Simulation summary

With SevenNet-l3i5 (machine-learned potential), we obtain for LiCuPb2Cl6 (R3, no. 146) a cell volume (hexagonal axes, 30 atoms) of 836.8 Å³ and a volume per atom of 27.89 Å³.

Calculations on CsTi2F9 (Imma, no. 74) with r2SCAN yield a volume of the unit cell of 834.2 Å³ and a number of atoms in the cell of 48.

With r²SCAN+rVV10, we obtain for Sn4Si3GeO16 (Imm2) a unit cell volume of 481.6 Å³, a number of atoms in the cell of 48 and a volume per atom of 10.03 Å³.

Calculations on LiGaSi2O6 (P2_1/c, no. 14) with r2SCAN yield a unit cell volume of 402.8 Å³ and a number of formula units Z of 4.

With r2SCAN, we obtain for Au3Sn (I4/mmm, no. 139) a volume of the unit cell of 152.3 Å³, a number of formula units Z of 2 and a volume per atom of 19.04 Å³.

Calculations on PdGe (P63/mmc) with optB88-vdW yield a conventional cell volume of 71.13 Å³, a number of formula units Z of 2 and a volume per atom of 17.78 Å³.

With LDA, we obtain for NbMo3Co3 (P-6m2, no. 187) a volume of the unit cell of 90.87 Å³ and a number of formula units Z of 1.

Calculations on C7H4BrNS (P2_1, no. 4) with HSE06+D3 yield a conventional cell volume of 368.5 Å³ and a number of formula units Z of 2.

With r2SCAN, we obtain for CsAg(BF4)2 (R-3, no. 148) a cell volume (hexagonal axes) of 569.2 Å³, a number of formula units Z of 3 and a volume per atom of 15.81 Å³.

With SevenNet-l3i5 (machine-learned potential), we obtain for CoNiW2P4 (P-3m1) a unit cell volume of 107.5 Å³, a number of formula units Z of 1 and a volume per atom of 13.44 Å³.

Calculations on Mo3TcO12 (P1, no. 1) with r²SCAN+U yield a unit-cell volume of 214.2 Å³ and a number of atoms in the cell of 16.

With r²SCAN+U, we obtain for Ni2CrGeO6 (P1, no. 1) a unit cell volume of 96.30 Å³ and a number of formula units Z of 1.

With r2SCAN, we obtain for Mn3AlC (Pm-3m, no. 221) a conventional cell volume (Z = 1) of 62.15 Å³ and a volume per atom of 12.43 Å³.

With r2SCAN, we obtain for Sc3OsC4 (Immm, no. 71) a volume of the conventional unit cell of 184.5 Å³, a number of formula units Z of 2 and a volume per atom of 11.53 Å³.

Calculations on Ta2IrSi (P42/n) with r2SCAN yield a unit cell volume (32 atoms) of 504.0 Å³ and a volume per atom of 15.75 Å³.

Calculations on β-TaRu with PBE yield a volume of the unit cell of 31.96 Å³ and a number of atoms in the cell of 2.

With PBEsol, we obtain for MgAgZn2 (Fm-3m, no. 225) a unit cell volume (Z = 4) of 252.6 Å³.

With RPBE, we obtain for rock-salt SnSb (Fm-3m, no. 225) a volume of the conventional unit cell (8 atoms) of 246.4 Å³.

Calculations on ZnAl3GeN5 (P2_1, no. 4) with r2SCAN yield a unit-cell volume of 431.2 Å³ and a number of atoms in the cell of 40.

Calculations on LiNbO3-type MgSiO3 with r2SCAN yield a unit cell volume (hexagonal axes) of 250.6 Å³ and a number of atoms in the cell of 30.

With r²SCAN+rVV10, we obtain for CaGa2As2 (R-3m, no. 166) a unit cell volume (hexagonal axes) of 339.6 Å³ and a number of formula units Z of 3.

With r2SCAN, we obtain for NaAlSi (P4/nmm, no. 129) a conventional cell volume of 122.9 Å³ and a number of formula units Z of 2.

With PBE+U, we obtain for Na2MnO2F (C2/m, no. 12) a unit cell volume (24 atoms) of 279.6 Å³.

Calculations on CsAu2As (Pnma, no. 62) with r2SCAN yield a unit-cell volume of 525.6 Å³, a number of atoms in the cell of 16 and a volume per atom of 32.85 Å³.